## orthorhombic indium(III) oxide [Pnnm]
HSE06 results
unit cell volume: 178.5 Å³
number of atoms in the cell: 10

## Z-phase TaCrN [P4/nmm]
HISS results
unit cell volume: 64.76 Å³
number of formula units Z: 2

## monoclinic TcMoBr<sub>7</sub> [C2/m]
r2SCAN+rVV10 results
unit cell volume: 947.2 Å³
number of formula units Z: 4

## KTlTe2 [I4/mcm]
BEEF-vdW results
unit cell volume (16 atoms): 603.1 Å³
volume per atom: 37.69 Å³

## cubic AlW<sub>2</sub>Ti [Fm-3m]
r2SCAN results
unit cell volume (16 atoms): 247.7 Å³

## trigonal VPuNaBr<sub>6</sub> [P-31c]
r2SCAN+U results
unit cell volume: 564.3 Å³
number of atoms in the cell: 18

## tetragonal Pd<sub>5</sub>Sr<sub>2</sub>As<sub>2</sub> [P4/mmm]
r2SCAN results
unit cell volume (Z = 1): 180.1 Å³

## alpha-SrSiO3 [C2/c]
r2SCAN0 results
unit cell volume: 883.2 Å³
number of atoms in the cell: 60
volume per atom: 14.72 Å³

## tetragonal AgBaO<sub>2</sub> [P4/mmm]
PBEsol results
unit cell volume (Z = 1): 65.12 Å³
volume per atom: 16.28 Å³

## cubic barium yttrium oxide [Fd-3m]
LDA results
unit cell volume: 948.5 Å³
number of atoms in the cell: 56
volume per atom: 16.94 Å³

## tetragonal HgPb<sub>3</sub>Te<sub>4</sub> [P4/mmm]
GFN1-xTB (tight binding) results
unit cell volume (8 atoms): 236.7 Å³

## hexagonal PtRhZr [P6<sub>3</sub>/mmc]
r2SCAN results
unit cell volume (6 atoms): 99.12 Å³

## rhombohedral Hf<sub>2</sub>FeLiO<sub>6</sub> [R3]
r2SCAN+rVV10 results
unit cell volume (hexagonal axes): 337.3 Å³
number of atoms in the cell: 30

## monoclinic BiSb<sub>3</sub>Te<sub>6</sub> [Pm]
LDA results
unit cell volume: 314.3 Å³
number of atoms in the cell: 10

## monoclinic W<sub>2</sub>YbLiO<sub>8</sub> [P2/c]
LDA results
unit cell volume: 274.8 Å³
number of atoms in the cell: 24

## monoclinic Al<sub>2</sub>B<sub>4</sub>As<sub>3</sub>PSb<sub>2</sub> [Cm]
PET-OMat-S (machine-learned potential) results
unit cell volume: 438.3 Å³
number of formula units Z: 2